Computed values

At the r2SCAN meta-GGA level, monoclinic Tl3Pu2VS6 in C2/m, no. 12 shows an E_hull of 43 meV/atom, a cohesive energy of 4.24 eV/atom, a total DOS at the Fermi energy of 0.12 per eV per atom, a band-structure Sommerfeld coefficient γ_band of 3.5 mJ/(mol K²), a density ρ of 7.40 g cm⁻³ and a heat of formation with spin-orbit effects included of -1.264 eV/atom.

According to r2SCAN+rVV10, AuCH5SBr3 in P1 has an E_hull of 0.0 meV/atom, a cohesive energy of 3.02 eV/atom, a total DOS at the Fermi energy of 0.04 per eV per atom, a band-structure Sommerfeld coefficient γ_band of 1.2 mJ/(mol K²), a density ρ of 4.42 g cm⁻³ and a heat of formation with spin-orbit effects included of -0.227 eV/atom.